DFT results

- NbPa2AgO8 (I-4, #82): r2SCAN calculated least direct gap with spin-orbit coupling 2.02 eV
- V2CsBr8 (P-1, #2): r2SCAN+U+rVV10 quadrupole coupling size (V) 3.71 MHz, highest NQR line (V) 0.752 MHz
- Ge2Te3 (R-3m): r2SCAN+rVV10 mean Bader charge (Ge) 0.41 e, mean Bader charge (Te) -0.27 e
- La2TlSbO7 (Imma, #74): r2SCAN shifted to the HSE06 gap refractive index at long wavelengths 2.06, electronic permittivity 4.24, refractive index at 589 nm 2.12, birefringence at long wavelengths 0.012, birefringence at 589 nm 0.014, Abbe number 25
- Au4RhSc (C2/m, #12): r2SCAN volume 17.0 Å³/atom
- MoTiHf2N2 (Amm2, #38): PET-OMat-S (machine-learned potential) volume 13.9 Å³/atom
- HgZn3S4 (Pmn21): r2SCAN static dielectric constant 10.4
- Co6TmGe6 (P6/mmm, #191): r2SCAN plasma frequency 2.26 eV, rms Fermi velocity 3.42 ×10⁵ m/s, resistivity times mean free path 35.1 ×10⁻¹⁶ Ω m², lowest plasma frequency 1.73 eV, highest plasma frequency 3.06 eV, resistivity times mean free path along best axis 20.1 ×10⁻¹⁶ Ω m²
- BiAl2P (I-42d, #122): r2SCAN powder d 29.9 pm/V, largest d with pump and harmonic polarised alike 40.9 pm/V, Miller ratio 0.034 pm/V
- Au8Cu4Ca (I4/mmm, #139): r2SCAN field gradient Vzz (Ca) 0.62 ×10²¹ V/m², field gradient's asymmetry (Ca) 0.00, quadrupole coupling size (Ca) 0.614 MHz, highest NQR line (Ca) 0.132 MHz, field gradient Vzz (Cu) 2.55 ×10²¹ V/m², field gradient's asymmetry (Cu) 0.69
- In2GeTe (I-42d), (110) surface: r2SCAN+rVV10 surface ionization energy 4.82 eV
- TiYSi (F-43m, #216), double counting: fixed, bands: r2scan, kelvin: 600: r2SCAN+DMFT at 600 K with a fixed double counting, paramagnetic instantaneous local moment by DMFT 1.874 μB